Simulation summary

Calculations on monoclinic Ca2Au2Al [C2/c, No. 15] with r2SCAN yield a field gradient Vzz (Ca) of 1.94 ×10²¹ V/m², a field gradient's asymmetry (Ca) of 0.69, a quadrupole coupling size (Ca) of 1.91 MHz, a highest NQR line (Ca) of 0.389 MHz, a field gradient Vzz (Al) of -1.09 ×10²¹ V/m² and a field gradient's asymmetry (Al) of 0.54.

Calculations on Ba2Ag2Zn3 [C2/m] with r2SCAN yield a field gradient Vzz (Ba) of -5.11 ×10²¹ V/m², a field gradient's asymmetry (Ba) of 0.21, a quadrupole coupling size (Ba) of 29.2 MHz, a highest NQR line (Ba) of 14.7 MHz, a field gradient Vzz (Ag) of 10.6 ×10²¹ V/m² and a field gradient's asymmetry (Ag) of 0.67.

With r2SCAN+rVV10, we obtain for monoclinic BaPdPtBi2 [P2_1/m, No. 11] a field gradient Vzz (Ba) of 2.44 ×10²¹ V/m², a quadrupole coupling size (Ba) of 14.0 MHz, a highest NQR line (Ba) of 7.01 MHz, a field gradient Vzz (Pd) of -2.43 ×10²¹ V/m² and a field gradient's asymmetry (Pd) of 0.95.

Calculations on Ba5Sr12Ca [Cmmm] with r2SCAN yield a field gradient Vzz (Ca) of 0.25 ×10²¹ V/m², a field gradient's asymmetry (Ca) of 0.03, a quadrupole coupling size (Ca) of 0.244 MHz and a highest NQR line (Ca) of 0.052 MHz.